First-principles data

With DFT-r2SCAN, we obtain for Ba2SrIn2 in C2/m a perceptual lightness L* of 75, an a* of 2, a CIE 1976 b* coordinate of 4 and a C*ab of 5. With DFT-r2SCAN, we obtain for Rh5Zn2SnB2 in P4/mbm a perceptual lightness L* of 76, an a* of 0.00, a CIE 1976 b* coordinate of 3 and a C*ab of 3. Calculations on TaNiS3 in P21/m with r²SCAN+rVV10 yield a perceptual lightness L* of 67, an a* of -2, a CIE 1976 b* coordinate of 3 and a C*ab of 3. With DFT-r2SCAN, we obtain for Pd2SnSb in P-6m2 a perceptual lightness L* of 85, an a* of -3, a CIE 1976 b* coordinate of 9 and a C*ab of 10. Calculations on CuCr2PuO8 in Cmmm with r²SCAN+U yield a perceptual lightness L* of 59, an a* of -3, a CIE 1976 b* coordinate of 0.00 and a C*ab of 3. Calculations on La2ScAl2 in P4/mbm with DFT-r2SCAN yield a perceptual lightness L* of 78, an a* of -3, a CIE 1976 b* coordinate of 1 and a C*ab of 3. With DFT-r2SCAN, we obtain for YZn2Al3 in C2/m a perceptual lightness L* of 85, an a* of 0.00, a CIE 1976 b* coordinate of -2 and a C*ab of 2. With DFT-r2SCAN, we obtain for La6FeNiIn2 in I4mm a perceptual lightness L* of 78, an a* of -2, a CIE 1976 b* coordinate of -1 and a C*ab of 3. With DFT-r2SCAN, we obtain for La2Rh3CuP4 in P-4m2 a perceptual lightness L* of 67, an a* of 7, a CIE 1976 b* coordinate of -1 and a C*ab of 7.